r²SCAN+U run on F6MoW (R-3, no. 148) finished: Curie transition temperature = 43 K, MFA critical temperature Tc = 60 K, ΘCW = -57 K, magnon band width = 11 meV
r²SCAN run on Gd2O14S2Te2Zn (010) surface (P-1, no. 2), top layer O, then O and OTe finished: outward relaxation of surface O atoms relative to the slab center = -0.14 Å
r²SCAN+rVV10 with HSE06 band edges run on antifluorite Cl6K2Pt, vacant platinum site, at the chemical potentials of the host's decomposition phases finished: formation energy with the Fermi level at midgap = 5.22 eV
HSE run on AlAu2CaGa (I-4m2, no. 119) finished: theoretical band gap = 0.00 eV
r²SCAN+rVV10 run on cubic Ag (110)/tetragonal Cr5B3 (101) finished: interface separation energy = 2.65 J/m2, shortest distance across the interface = 2.21 Å, ΔΦ (Ag relative to Cr5B3) = -0.230 eV
r²SCAN run on AlBa2Mg16 (R3m, no. 160) finished: avg. Bader vol. (Ba) = 32.0 Å^3, avg. Bader vol. (Mg) = 22.4 Å^3, avg. Bader vol. (Al) = 45.2 Å^3
r²SCAN run on CZn2 (P6_3/mmc, no. 194) finished: electronic density of states near the Fermi level (within about 0.2 eV) = 0.327 states/eV per atom
r²SCAN run on enargite-type Cu3PS4 finished: P–S nearest-neighbor distance = 2.08 Å, Cu–S nearest-neighbor distance = 2.26 Å
r²SCAN run on Fe2IrTi (F-43m, no. 216) finished: fractional change in magnetic moment per fractional change in volume = 1.09, bulk modulus = 199 GPa
r²SCAN with HSE06 band edges run on MgZn2Se3 (Cc), interstitial H, in the growth that favours it most finished: energy of formation for net charge +1 with the electron chemical potential at the VBM = 0.61 eV, energy of formation for net charge -1 with the electron chemical potential at the VBM = 3.81 eV
r²SCAN+U run on Ba3CrO9Ta2 (C2/m, no. 12) finished: O 2p orbital occupancy per atom = 5.0, occupied O 2p band center relative to the valence band maximum = -4.72 eV
r²SCAN+U run on Fe2O9RuSr3 (P-3m1, no. 164) finished: principal EFG component Vzz at the Fe site = -0.13 ×10²¹ V/m², Fe quadrupolar asymmetry parameter ηQ = 0.00, principal EFG component Vzz at the Ru site = -0.08 ×10²¹ V/m², Ru quadrupolar asymmetry parameter ηQ = 0.00, size of the Ru NMR quadrupolar coupling CQ = 0.886 MHz, Ru NQR frequency ν_NQR (highest line) = 0.266 MHz
HSE run on GeNaNd3S7 (P6_3, no. 173) (remark: 4f levels left out) finished: theoretical band gap = 2.92 eV
r²SCAN run on InLa3N4Th2 (P6_3/mmc, no. 194) finished: calculated density = 8.36 g/cc, energy relative to the most stable decomposition products = 86 meV atom⁻¹, cohesion energy = 5.93 eV/atom, DOS(EF) = 0.51 per eV per atom
r²SCAN run on CoMn3Si (P2_13, no. 198) finished: size of the Co NMR quadrupolar coupling CQ = 32.0 MHz, Co NQR frequency ν_NQR (highest line) = 6.84 MHz, principal EFG component Vzz at the Si site = 1.00 ×10²¹ V/m², Si quadrupolar asymmetry parameter ηQ = 0.31
PBEsol against the same mixture relaxed again run on AuIn3NaPb (Cmcm, no. 63), compare: mixture finished: PBEsol energy relative to the mixture of competing phases = -2 meV atom⁻¹
r²SCAN run on CSnZr3 (Cmcm, no. 63) finished: electronic density of states N(EF) with SO coupling = 0.49 per eV per atom
r²SCAN run on Ca0.375Sr0.625SiO3 (P-1, no. 2), random substitutional alloy finished: V/N = 13.6 Å³/atom
r²SCAN+rVV10 run on rock-salt BaS (Fm-3m), at 300 K finished: phonon thermal conductivity (κph) = 8.4 W/(m K), isotope-pure lattice thermal conductivity (LTC) = 8.4 W/(m K), κph with boundary scattering for 100 nm grains = 3.8 W/(m K), lattice thermal diffusivity = 6.8 mm²/s, heat capacity at constant volume (Cv) = 1.22 MJ/(m³ K), heat-capacity-weighted anharmonic linewidth-to-frequency ratio in percent = 2.4
r²SCAN run on GeMo3Nb3Sn (21-31) surface (R3, no. 146) finished: surface energy = 2.42 J/m2
r²SCAN run on EuNi2 (Fd-3m, no. 227) finished: DOS(EF) = 1.25 per eV per atom
rVV10 run on AgGdGe (P-62m, no. 189) finished: ΔEf = -0.61 eV/atom
r²SCAN+rVV10 run on rhombohedral CaCO3 (10-14)/tetragonal AgAlS2 (110) finished: interface separation energy = 1.02 J/m2, shortest distance across the interface = 1.81 Å, interface dipole Δ = -1.38 eV
GGA-PBEsol run on AlAsNi (F-43m, no. 216) finished: electronic density of states near the Fermi level (within about 0.2 eV) = 0.240 states/eV per atom, average vF = 5.999 10⁵ m/s, Voigt–Reuss–Hill shear modulus = 45.26 GPa, VRH Young's modulus = 121.5 GPa, elastic modulus C11 = 170.7 GPa, elastic modulus C12 = 106.4 GPa
r²SCAN+U+rVV10 run on Co5CrO12 (P-1) finished: elastic tensor component C11 = 318 GPa, elastic tensor component C12 = 104 GPa, elastic tensor component C13 = 20.0 GPa, elastic tensor component C22 = 346 GPa, elastic tensor component C23 = 21.9 GPa, elastic tensor component C33 = 49.6 GPa
r²SCAN run on Al2AuCu2 (C2/m, no. 12) finished: electronic density of states N(EF) with SO coupling = 0.20 per eV per atom
HSE06 + SOC run on cubic perovskite Cl3PbRb, p-type carriers finished: absolute Seebeck coefficient S(T = 900 K) at doping level N = 1e+18 cm⁻³ = 416 uV/K, absolute Seebeck coefficient S(T = 900 K) at doping level N = 1e+19 cm⁻³ = 227 uV/K, absolute Seebeck coefficient S(T = 900 K) at doping level N = 1e+20 cm⁻³ = 88 uV/K
r²SCAN run on MgO4W (P2/c, no. 13) finished: average phonon frequency of the Mg atoms = 321 cm^-1, average phonon frequency of the W atoms = 199 cm^-1, average phonon frequency of the O atoms = 480 cm^-1
r²SCAN+U run on Ag2MgMnO4 (P2/m, no. 10) finished: first-order pressure coefficient of the electronic gap = 9.6 meV/GPa, theoretical band gap volume deformation potential = -1.31 eV, theoretical volume deformation potential of the minimum direct band gap = -2.53 eV, fractional change in magnetic moment per fractional change in volume = 0.61, bulk modulus = 136 GPa
HSE run on Cl5CuMnRb (C2/c, no. 15) finished: theoretical Eg (direct) = 1.32 eV
r²SCAN+rVV10 shifted to the HSE06 gap run on C24H26N4S2 (P-1, no. 2) finished: refractive index at 589 nm at 48° to the c axis = 1.61, refractive index at 589 nm at 44° to the c axis = 1.99, refractive index at 589 nm in a direction 43° from the a axis = 2.65
r²SCAN+rVV10 run on I4/mmm MoSi2(001) on Imma SiB3(100), fit 2 finished: shortest distance across the interface = 2.03 Å, interface dipole Δ = -0.682 eV